hafnium dioxide (HfO2) in Pca21, Y–Y complex (Y_Hf–Y_Hf)
functional: PBE0
ε(2-/0) − Ev: 1.19 eV

SrAgAsO4 in Cmcm, Cr atom occupying an As lattice site
functional: HSE06 hybrid DFT
ε(0/+) − Ev: 1.38 eV
Ec − ε(0/+): 1.75 eV
ε(-/0) − Ev: 2.43 eV
Ec − ε(-/0): 0.70 eV

Ba2InSbO6 in Fm-3m, H interstitial defect
functional: r2SCAN with HSE06 band edges
ε(0/+) − Ev: 2.61 eV
Ec − ε(0/+): 0.01 eV

m-zirconium oxide, Al–Ga complex (Al_Zr–Ga_Zr)
functional: HSE06 hybrid DFT
ε(2-/0) − Ev: 1.66 eV
Ec − ε(2-/0): 3.55 eV

YBiSe3 in P21/m, N on Se's site, site 2e at 0.98 0.25 0.66
functional: r2SCAN+rVV10 with HSE06 band edges
remark: further charges may be stable
ε(-/+) − Ev: 0.08 eV
Ec − ε(-/+): 1.84 eV

luzonite Ga0.75Al0.25As in P-43m, native As interstitial
functional: r2SCAN with HSE06 band edges
ε(0/+) − Ev: 0.90 eV
Ec − ε(0/+): 0.76 eV
ε(-/0) − Ev: 0.92 eV
Ec − ε(-/0): 0.74 eV

calcium metagermanate perovskite in Pnma, F atom occupying an O lattice site, 4c position, (x, y, z) = (0.49, 0.25, 0.57)
functional: HSE06 hybrid DFT
ε(0/+) − Ev: 3.86 eV
Ec − ε(0/+): 0.02 eV

CuAlTeSe in Cc, H interstitial defect
functional: HSE06 hybrid DFT
ε(-/+) − Ev: 0.68 eV
Ec − ε(-/+): 1.48 eV

silver metagermanate (Ag2GeO3) in P212121, Al atom occupying a Ge lattice site
functional: HSE06 hybrid DFT
remark: further charges may be stable
ε(-/0) − Ev: 0.38 eV
Ec − ε(-/0): 0.93 eV

AuAsOS in P21, interstitial H
functional: HSE06 hybrid DFT
remark: further charges may be stable
ε(-/+) − Ev: 1.68 eV
Ec − ε(-/+): 1.19 eV

SrCuAs in P63/mmc, antisite Sr on the Cu sublattice
functional: HSE06 hybrid DFT
remark: further charges may be stable
ε(0/+) − Ev: 0.51 eV
Ec − ε(0/+): 0.03 eV

amorphous La2O3, N on O's site, mean over sites
functional: HSE06 hybrid DFT
remark: this method failed its lab check; a learned potential made the glass
ε(0/+) − Ev: 2.62 eV
Ec − ε(0/+): 2.14 eV
ε(-/0) − Ev: 2.01 eV
Ec − ε(-/0): 2.74 eV
ε(-/+) − Ev: 2.32 eV
Ec − ε(-/+): 2.44 eV